Ba6SrPtSn8O24 [Amm2]
functional: r2SCANh
net magnetic moment: 0.00 μB per formula unit

NpS2 [No. 129]
functional: r2SCAN
remark: another spin order may be lower
net magnetic moment: 3.79 μB per formula unit

Sr3Fe2O5I2 [I4/mmm]
functional: PBE+D3(BJ)
remark: other calculations of this phase find no net moment
net magnetic moment: 7.85 μB per formula unit

Hf2SbN2 [Fddd]
functional: r2SCAN
net magnetic moment: 0.00 μB per formula unit

TmPd2Sn [Fm-3m]
functional: PBEsol+U
remark: other calculations of this phase find no net moment
net magnetic moment: 1.49 μB per formula unit

La3MnN5 [No. 140]
functional: r2SCAN
net magnetic moment: 1.00 μB per formula unit

CaIn [No. 139]
functional: r2SCAN
net magnetic moment: 0.00 μB per formula unit

ZnCoSe2 [No. 115]
functional: rVV10
remark: not the ground state
net magnetic moment: 2.55 μB per formula unit